Simulation summary

We ran r2SCAN+rVV10 on WOTeCl6 (C2, #5) and found that its cell volume per atom is 26 Å^3/atom.
When trigonal InAl$_2$BSb$_4$ (P3m1) is calculated with LDA, the cell volume per atom is 27 Å^3/atom.